First-principles data

Task: estimate the r2SCAN result for changchengite (BiIrS).
Answer: ε∞ (r2SCAN) 19.36

Task: estimate the r2SCAN result for orthorhombic HgCdSe2 (space group Pna2_1, No. 33).
Answer: ε∞ (r2SCAN) 9.29